Compound; Symmetry; Case; Functional; Remark; Result
PtPdNb2; Cmmm; -; r2SCAN; -; "mean Nb Bader volume 13.8 Å^3; mean Pd Bader volume 17.2 Å^3; mean Pt Bader volume 19.6 Å^3"
Pu3NpK3S8; R-3m; 237Np Mössbauer parameters; r2SCAN+rVV10; -; isomeric shift of Np referred to NpAl2 2 mm/s
CdCu2SiTe2S2; Fmm2; -; r2SCAN; -; "B/G ratio 2.49; longitudinal wave velocity 4.28 km/s; transverse sound velocity 2.19 km/s; Debye sound velocity v_D 2.45 km/s; T_Debye 256 K; minimal lattice thermal conductivity (k_min) 0.59 W/(m·K)"
lithium niobate-type TiMgO3; -; F dopant on an O site; r2SCAN with HSE06 band edges; further charges may be stable; "N_unpaired (q = +1) 0.00; N_unpaired (q = 0) 1"
Pb3CdSe2Te2; R-3m; +0.75% biaxial strain in the (11-20) plane; PBEsol; -; volume 29.3 Å³/atom
Sn3Ge2Si (1 0 0) surface; I-4m2; hydrogen-terminated film, 6.5 Å thick; HSEsol; -; CBM depth below vacuum 3.25 eV
PdRhMg2; P4/mmm; -; r2SCAN; -; "elastic shear modulus 59.9 GPa; Young's modulus (Y) 153 GPa; ν 0.28; ρ 7.07 g/cc; bulk modulus 116 GPa; universal anisotropy index A^U 0.20"
Ag6BaSe4; I4/mmm; -; HSE06; -; "calculated minimum direct band gap 0.23 eV; calculated E_g (with SOC) 0.13 eV; calculated minimum direct band gap with spin-orbit coupling 0.14 eV"
ZrRh2Pd; P4/mmm; -; r2SCAN; -; "shortest Rh–Pd bond length 2.78 Å; shortest Zr–Rh bond length 2.78 Å"
ZnAuCuGeSe4; I-4; -; PET-MAD-S 1.6 (machine-learned potential); without LO-TO splitting; maximum zone-center phonon frequency (no LO-TO splitting) 233 cm⁻¹
Y4La3; I4/mmm; -; r2SCAN; -; "plasma frequency 2.59 eV; rms electron group velocity at E_F 3.14 ×10⁵ m/s; ρ·λ 24.5 ×10⁻¹⁶ Ω m²; lowest plasma frequency ω_p 0.81 eV; largest principal value of ω_p 3.12 eV; figure of merit ρλ along the optimal transport axis 16.9 ×10⁻¹⁶ Ω m²"
SnAuMg4; I422; -; HSE06; -; calculated band gap 0.00 eV